DFT results

EAM (force field) run on CoPtCu4 (space group P-3m1, No. 164) finished: unit cell volume (Z = 1) = 72.41 Å³
r2SCAN meta-GGA run on VTiC (space group R3m, No. 160) finished: unit cell volume (hexagonal axes, Z = 3) = 107.9 Å³, volume per atom = 11.99 Å³
r²SCAN+D3(BJ) run on GeBi6Te10 (space group R-3m, No. 166) finished: cell volume V (hexagonal axes, 51 atoms) = 1730 Å³, volume per atom = 33.92 Å³
r²SCAN+rVV10 run on InTaS4 (space group P4122) finished: volume of the unit cell (Z = 4) = 570.7 Å³